First-principles data

crystal	space group	case	theory	remark	result	observed
cubic In4Sn4Bi3Sb	P-43m	-	rMS-RPBEl	-	V/N 33.1 Å3/atom	-
tetragonal ZrTi2Sb	P42/mmc	-	r2SCAN	-	V/N 19.4 Å3/atom	-
Bi2Te3-type In2Te3	R-3m	-	HSE06	-	computed band gap in the presence of spin-orbit coupling 0.00 eV	In2Te3 (ZnS type, F-43m): band gap 1.02 eV (298 K)
tetragonal Ca2Cu6P5	I4/mmm	-	r2SCAN	-	CIELAB lightness L* 70; a* -3; CIELAB yellow-blue coordinate b* -2; chroma C* 4	-
tetragonal Cd2HgSSe2(100) surface	I-4m2	8.5 Å slab	LDA	-	surface electron affinity 4.87 eV	-
RbNiCr2O8	P-3	-	r2SCAN+U shifted to the HSE06 gap	-	computed excess of the optical onset over the energy gap 0.06 eV; threshold energy for direct absorption of 10 per micrometer 2.43 eV; α_dir(589 nm) 2.1 per μm; ideal solar cell efficiency for a 0.5 μm thick absorber with direct absorption only 20.1 %	-
orthorhombic HfV3O9	Cmc21	-	r2SCAN+U	-	V/N 13.8 Å3/atom	-
SrCaZn2F8	I-4	-	r2SCAN	signs depend on the cell's orientation	piezoelectric tensor component e14 -0.08 C/m2; piezoelectric tensor component e15 -0.17 C/m2; piezoelectric tensor component e31 -0.05 C/m2; piezoelectric tensor component e36 -0.07 C/m2	-
hexagonal CsAgS	P63/mmc	-	PBEsol	-	formation energy per atom -0.67 eV atom⁻¹	-
a-Sc40O60 (at.%)	-	substitutional niobium impurity at the scandium site, mean of the individual site values	HSE06	this method missed its lab check; a learned potential made the glass	vertical (Franck–Condon) 0 → +1 transition level above the VBM 3.07 eV; 0 → +1 charge transition level below the conduction band bottom, atoms fixed in the relaxed structure of charge state 0 2.42 eV	-
rhombohedral Au4ZnGa2	R-3m	-	r2SCAN	-	Au 5d PDOS at E_F (states/eV/Au atom) 0.087; Zn 3d PDOS at E_F (states/eV/Zn atom) 0.007; Ga 4s PDOS at E_F (states/eV/Ga atom) 0.13; Ga 4p PDOS at E_F (states/eV/Ga atom) 0.35	-
orthorhombic MnAs3O9	C2221	-	r2SCAN+U	-	3d-projected electron count per Mn site in the occupied bands 4.8; occupied Mn 3d band center relative to the valence band maximum -3.54 eV; 4s-projected electron count per As site in the occupied bands 0.5; occupied As 4s band center relative to the valence band maximum -9.46 eV; 4p-projected electron count per As site in the occupied bands 1.2; occupied As 4p band center relative to the valence band maximum -5.51 eV	-